At the r2SCAN level, CoNi2Sn4 (space group R-3m) shows a N(EF) of 0.42 per eV per atom.